DFT results

[r2SCAN] Ga2CuCaBa2F14 (space group C2/c), evaluated at temperature T = 300 K: percentage ratio of third-order to harmonic forces under classical thermal sampling = 20, percent of heat-carrying phonon scattering due to four-phonon processes = 12, 100 × κC/(κP + κC) = 37